Computed values

PBEsol+D3 run on C₂₀H₂₀AsF₆O₄S₁₂ in P1̄, no. 2, at 4 GPa finished: near-Fermi-level density of states (DOS, window half-width ≈ 0.4 eV) = 0.066 states/eV per atom
r²SCAN and r²SCAN+rVV10 run on Cd₃S₂Se in Fdd2, no. 43 finished: static dielectric constant = 9.3
r²SCAN+rVV10 run on BiCl₆Tl₃ in P4₂/m, no. 84 finished: CBM effective mass = 0.55 m_0
r2SCAN meta-GGA run on B₁₀IrSr₂ in Pbam, no. 55 finished: R(450 nm) = 31 %, R(550 nm) = 36 %, R(633 nm) = 35 %, R(650 nm) = 34 %
r²SCAN+rVV10 run on In₅Te in Cm, no. 8 finished: calculated E_g = 0.00 eV
HSE06 hybrid DFT run on InSi in Amm2, no. 38 (remark: doubtful: it relaxed to a cell whose proportions differ from the given one's by over 8%) finished: ΔH_f = 0.38 eV/atom
DFT (PBEsol) run on Ti2RhN in R-3m, (11-20) surface, 8.7 Å film finished: work function φ = 3.60 eV
HSE06 hybrid DFT run on S₂SnSr in R3̄m, no. 166 finished: crystallographic density D_x = 4.248 g/cm^3, mean distance to the closest neighbouring atom = 2.971 Å, a-axis length = 4.208 Å, unit-cell parameter c = 20.68 Å, average nearest-neighbor distance at the 6-coordinate Sn site = 2.964 Å
r²SCAN+rVV10 run on C4H9CdCl3N2O in P21/c finished: principal EFG component V_zz at the Cd site = 2.25 ×10²¹ V/m², cadmium electric field gradient (EFG) asymmetry parameter = 0.75, principal EFG component V_zz at the O site = -12.9 ×10²¹ V/m², oxygen electric field gradient (EFG) asymmetry parameter = 0.82, O quadrupolar coupling magnitude = 8.00 MHz, highest nuclear quadrupole resonance frequency of oxygen = 2.18 MHz
r2SCAN meta-GGA run on AsNi₂PdTe in P2₁/m, no. 11 finished: C11 = 150 GPa, C12 = 66.4 GPa, C13 = 51.2 GPa, C22 = 116 GPa, C23 = 42.2 GPa, C33 = 120 GPa
r2SCAN meta-GGA run on HfMg₂O₄ in C2/m, no. 12, at 300 K finished: lattice thermal conductivity (k_L) = 13 W m-1 K-1, lattice thermal conductivity without isotope scattering = 14 W m-1 K-1, phonon thermal conductivity κ_ph in grains of size 100 nm = 6.6 W m-1 K-1, thermal diffusivity of the lattice = 5.6 mm²/s, C_V/V = 2.42 MJ/(m³ K), heat-capacity-weighted relative anharmonic linewidth (% of phonon frequency) = 1.9
r2SCAN meta-GGA run on CuRh₂Ti₃ in Cmmm, no. 65 finished: bare plasma frequency ω_pl = 3.94 eV, r.m.s. Fermi speed = 3.51 ×10⁵ m/s, ρ_0λ product = 11.6 ×10⁻¹⁶ Ω m², lowest free-carrier plasma energy = 3.27 eV, largest principal plasma frequency = 4.55 eV, ρλ product along the best axis = 8.92 ×10⁻¹⁶ Ω m²
r²SCAN+rVV10 run on IrO₇V₂ in Cmmm, no. 65 (remark: the magnetic order is undecided) finished: max. atomic moment = 0.10 Bohr magnetons, magnetisation μ_0M = 0.01 T, Fermi-level spin polarization magnitude = 60 %
r2SCAN meta-GGA run on Ca2Co12As7 in P-6 finished: volume dependence of the magnetic moment, ∂ln m/∂ln V = 1.65, K = 144 GPa
HSE06 hybrid DFT run on Sc₃CHS₂ in R3m, no. 160 finished: calculated E_g = 1.08 eV
r2SCAN meta-GGA run on α-zinc pyrovanadate in C2/c, no. 15, self-trapped electron finished: trapping energy E_trap = 0.33 eV, depth of the level below the bottom of the conduction band = 0.88 eV, distortion energy E_dist = 0.55 eV